zinc-blende GaSb [F-43m]
functional: Boltzmann equation in r2SCAN
share of the lattice thermal conductivity that is tunnelling between modes at 300 K by the Boltzmann equation in r2SCAN: 0.44 %
ratio of the best direction's lattice thermal conductivity to the worst's at 300 K by the Boltzmann equation in r2SCAN: 1.00
lattice thermal conductivity in its worst direction at 300 K by the Boltzmann equation in r2SCAN: 37.98 W/(m K)
mean width of the phonons, as a share of their frequency, at 300 K by the Boltzmann equation in r2SCAN: 0.49 %
mean lattice thermal conductivity in r2SCAN at 300 K: 37.98 W/(m K)
observed: thermal conductivity = 0.35 W/(cm K), or 35 W/(m K) (zincblende, 300 K)

RuC [F-43m], temperature: 300
functional: r²SCAN
lattice thermal conductivity along c at 300 K by the Boltzmann equation in r2SCAN: 133.06 W/(m K)
rise in the lattice thermal conductivity in r2SCAN at 300 K with one isotope of each element: 26.5 %

rhombohedral Ca<sub>2</sub>Rh<sub>3</sub>Pt [R-3m], at 2.5 GPa
functional: CHGNet 0.3.0 (machine-learned potential)
volume: 18.2 Å³/atom

rhombohedral CaBeMn<sub>3</sub>O<sub>8</sub> [R-3m], (0001) surface plane
functional: r²SCAN
remark: may be polar
surface energy: 0.85 J/m2

Ca2MgMoO6 [C2/m]
functional: r²SCAN
highest polar longitudinal frequency: 796 cm-1

Be2C [Fm-3m], interstitial Li, in the growth that favours it most
functional: r2SCAN with HSE06 band edges
formation energy with Fermi level in mid gap: 2.67 eV

La3Ga2CrO9 [C2], ion: O, by: vacancy, directions: 3
functional: r2SCAN (on a learned potential's structures, which DFT didn't relax again where its forces were small, with any size correction from that potential's own relaxations)
remark: here with no correction for the supercell's size
migration barrier for O by vacancies in all three directions: 0.54 eV

orthorhombic DyCrB<sub>4</sub> [Pbam]
functional: r²SCAN
elastic constant (C11): 521 GPa
elastic constant (C12): 65.3 GPa
elastic constant (C13): 72.6 GPa
elastic constant (C22): 518 GPa
elastic constant (C23): 78.1 GPa
elastic constant (C33): 403 GPa

tetragonal CaPdZnGe<sub>2</sub> [I-4m2]
functional: r²SCAN
nearest neighbours (Ge–Ge): 2.46 Å
nearest neighbours (Pd–Ge): 2.53 Å
nearest neighbours (Zn–Ge): 2.53 Å
nearest neighbours (Ca–Ge): 3.20 Å

tetragonal SrPd<sub>3</sub>Si [P4/nmm]
functional: r²SCAN
bulk modulus: 106 GPa

Sr2Pd3Ga2 [C2/m]
functional: r²SCAN
states at the Fermi level: 0.45 per eV per atom

trigonal Lu<sub>2</sub>CAt<sub>2</sub> [P-3m1], freestanding sheet, 2-layer stack
functional: r2SCAN+SOC
density of states within about 0.2 eV of the Fermi level: 0.139 states/eV per atom

BaSO4 [Pnma], at 300 K
functional: r²SCAN
median speed (heat carriers): 2.0 km/s

tetragonal Rb<sub>3</sub>ZnCl<sub>5</sub> [I4/mcm]
functional: r2SCAN+rVV10
formation energy: -2.06 eV/atom

tetragonal Mn<sub>2</sub>B [I4/mcm], +2% (100) biaxial strain
functional: AM05
density of states within about 0.2 eV of the Fermi level: 0.870 states/eV per atom
energy relative to the unstrained cell: 12.06 meV/atom
mean in-plane stress, positive in tension: 11.32 GPa

Pnma LaScO3(001) on Fm-3m SrF2(110)
functional: r2SCAN+rVV10
work of separation: 0.98 J/m²
shortest distance across: 2.40 Å
interface dipole: 1.01 eV

tetragonal MgRh<sub>2</sub>Zn [P4/mmm]
functional: r²SCAN
unscreened plasma energy of free electrons: 6.49 eV
least unscreened plasma energy over polarisations: 6.28 eV
lowest plasmon: 16.34 eV
plasmonic quality −ε1/ε2 at 633 nm: 0.35
sunlight absorbed by an opaque piece: 33 %
daylight through a 10 nm film: 36 %

orthorhombic Na<sub>2</sub>IrH<sub>5</sub> [Pnma]
functional: r2SCAN + spin-orbit coupling
valence spin splitting: 0.00 meV
valence spin splitting coefficient α: 0.00 eV Å
conduction spin splitting: 0.00 meV
conduction spin splitting coefficient α: 0.00 eV Å

tetragonal Fe<sub>2</sub>RhSi [P4mm]
functional: r²SCAN
calculated band gap: 0.00 eV

tetragonal MgZr<sub>2</sub>TiC [P4/mmm]
functional: r²SCAN
mean Bader basin volume (Mg): 7.0 Å³
mean Bader basin volume (Zr): 23.5 Å³
mean Bader basin volume (Ti): 17.6 Å³
mean Bader basin volume (C): 18.4 Å³

In3AsSe6 [P-1], In vacancy, site 2i at 0.24 0.68 0.28
functional: r2SCAN+rVV10 with HSE06 band edges
remark: further charges may be stable
transition level above valence band (+1/-1): 0.32 eV
transition level below conduction band (+1/-1): 1.09 eV
transition level above valence band (-1/-3): 1.05 eV
transition level below conduction band (-1/-3): 0.36 eV

rhombohedral CdS [R3m], (01-12) surface plane, outermost layer half a plane of Cd, subsurface S, from the bulk band edges
functional: HSE
surface ionization energy: 6.91 eV
observed: CdS (P63mc): surface ionisation energy = 7.21 eV

monoclinic CaAl<sub>2</sub>Br<sub>8</sub> [C2/m], point defect Na<sub>Ca</sub>
functional: r2SCAN+rVV10, against HSE06's band edges
defect's acceptor level, above the valence-band top: 1.50 eV
defect's deepest level, from the nearer band edge: 1.50 eV
peak of the defect's emission: 2.51 eV
defect's classical barrier to capture: 1.29 eV

rhombohedral Hf<sub>2</sub>C [R-3m], (10-11) surface plane, d<sub>slab</sub> = 11.1 Å
functional: LDA
work function: 3.55 eV